Task: estimate the DFT (r2SCAN) result for PdHgP2O7 (space group C2/c).
Answer: volume 13.9 Å³ per atom

Q: What does hybrid DFT (HSE06) give for Mo on In's site next to interstitial H in bixbyite In2O3 (space group Ia-3)?
A: The binding energy E_b for Fermi level at the host's own trapped hole's level (energy released on pairing) is -0.84 eV, the binding energy E_b for Fermi energy at mid-gap (energy released on pairing) is -0.84 eV, the binding energy E_b for Fermi energy at the conduction band edge (energy released on pairing) is -0.26 eV and the binding energy E_b for neutral pair from neutral constituents (energy released on pairing) is -0.26 eV.

Q: What does r2SCAN+U give for Cu2RhO6Se (space group C2/c)?
A: The density of states at the Fermi energy is 0.41 per eV per atom.

Task: estimate the r2SCAN+rVV10 with HSE06 band edges result for B1 LiF(100) on top of γ-Ca2GeO4(100).
Answer: VBO (LiF − Ca2GeO4) -2.90 eV and CBO (LiF − Ca2GeO4) 3.49 eV